At the DFT (r2SCAN) level, Sc2TcAg [P4/mmm, no. 123] (spin-orbit: if heavy) shows a minimum over directions of the phonon-limited resistivity ρ at room temperature (r2SCAN, with SOC correction if any) of 8.80 μΩ·cm, a resistivity along the most resistive direction divided by that along the least resistive (r²SCAN, any spin-orbit correction included) of 3.32, a r2SCAN Ziman electron-phonon resistivity at 77 K, SOC-corrected where applicable of 2.57 μΩ·cm, a temperature coefficient of the phonon-limited resistivity at room temperature (r2SCAN, with any spin-orbit correction) of 0.363 % per K, an electron momentum relaxation time at room temperature (Drude model) of 15.3 fs and a ħω_p (r²SCAN) of 4.41 eV.